Computed values

At the r²SCAN+rVV10 level, HfSe5 in Cmcm (remark: only rough, in a semimetal) shows a ratio of the second-greatest to the greatest of the three principal plasma energies of 0.74.

At the r²SCAN+rVV10 level, Pd25Ge9 in P-3 shows a ratio of the second-greatest to the greatest of the three principal plasma energies of 1, a share of sunlight that a flat surface absorbs of 38 %, a transmittance of daylight through a film 10 nm thick of 24 %, a plasmonic quality −ε1/ε2 at 633 nm of 0.28, a reflectance at 633 nm of 61 % and a contrast of the reflectance between polarisations at 633 nm of 1 points.

At the r2SCAN level, Sc4GaS3 in I4/mmm shows a ratio of the second-greatest to the greatest of the three principal plasma energies of 1, a share of sunlight that a flat surface absorbs of 52 %, a transmittance of daylight through a film 200 nm thick of 0.00 %, a plasmonic quality −ε1/ε2 at 555 nm of 0.00, a reflectance at 555 nm of 43 % and a contrast of the reflectance between polarisations at 555 nm of 6 points.

At the r2SCAN level, Ba5C24F8 in P-3 shows a ratio of the second-greatest to the greatest of the three principal plasma energies of 1, a share of sunlight that a flat surface absorbs of 72 %, a plasmonic quality −ε1/ε2 at 555 nm of 0.00, a reflectance at 555 nm of 10 % and a contrast of the reflectance between polarisations at 555 nm of 8 points.

According to r2SCAN, Ca2CoH6 in Fm-3m has a ratio of the second-greatest to the greatest of the three principal plasma energies of 1, a share of sunlight that a flat surface absorbs of 71 %, a transmittance of daylight through a film 200 nm thick of 11 %, a plasmonic quality −ε1/ε2 at 555 nm of 0.00 and a reflectance at 555 nm of 10 %.

At the r²SCAN+rVV10 level, Sc5Sb4S in I4/mmm shows a ratio of the second-greatest to the greatest of the three principal plasma energies of 1, a share of sunlight that a flat surface absorbs of 57 %, a transmittance of daylight through a film 200 nm thick of 0.00 %, a plasmonic quality −ε1/ε2 at 555 nm of 0.00, a reflectance at 555 nm of 43 % and a contrast of the reflectance between polarisations at 555 nm of 0 points.

At the r2SCAN level, Co2Si3 in P-3m1 shows a ratio of the second-greatest to the greatest of the three principal plasma energies of 1, a share of sunlight that a flat surface absorbs of 54 %, a transmittance of daylight through a film 10 nm thick of 27 %, a plasmonic quality −ε1/ε2 at 633 nm of 0.00, a reflectance at 633 nm of 44 % and a contrast of the reflectance between polarisations at 633 nm of 3 points.

According to r2SCAN, Mg2WN3 in C2/c (remark: only rough, in a semimetal) has a ratio of the second-greatest to the greatest of the three principal plasma energies of 0.48.

At the r2SCAN level, CaAu in Cmcm shows a ratio of the second-greatest to the greatest of the three principal plasma energies of 0.74, a share of sunlight that a flat surface absorbs of 39 %, a transmittance of daylight through a film 10 nm thick of 52 %, a plasmonic quality −ε1/ε2 at 633 nm of 0.85, a reflectance at 633 nm of 62 % and a contrast of the reflectance between polarisations at 633 nm of 24 points.

According to r2SCAN, A15 Zr3Au in Pm-3n has a ratio of the second-greatest to the greatest of the three principal plasma energies of 1, a share of sunlight that a flat surface absorbs of 33 %, a transmittance of daylight through a film 10 nm thick of 20 %, a plasmonic quality −ε1/ε2 at 633 nm of 0.64, a reflectance at 633 nm of 71 % and a contrast of the reflectance between polarisations at 633 nm of 0 points.

At the r2SCAN level, LaSnF in P4/nmm shows a ratio of the second-greatest to the greatest of the three principal plasma energies of 1, a share of sunlight that a flat surface absorbs of 49 %, a transmittance of daylight through a film 10 nm thick of 46 %, a plasmonic quality −ε1/ε2 at 633 nm of 0.00, a reflectance at 633 nm of 42 % and a contrast of the reflectance between polarisations at 633 nm of 8 points.

According to r2SCAN, TiMnSn4 in P6222 has a ratio of the second-greatest to the greatest of the three principal plasma energies of 1, a share of sunlight that a flat surface absorbs of 37 %, a transmittance of daylight through a film 200 nm thick of 0.00 %, a plasmonic quality −ε1/ε2 at 555 nm of 0.07, a reflectance at 555 nm of 55 % and a contrast of the reflectance between polarisations at 555 nm of 4 points.

At the r²SCAN+rVV10 level, Li17Mg5Pd7Ge7Te4 in R3m shows a ratio of the second-greatest to the greatest of the three principal plasma energies of 1, a share of sunlight that a flat surface absorbs of 50 %, a transmittance of daylight through a film 10 nm thick of 72 %, a plasmonic quality −ε1/ε2 at 633 nm of 0.00, a reflectance at 633 nm of 15 % and a contrast of the reflectance between polarisations at 633 nm of 5 points.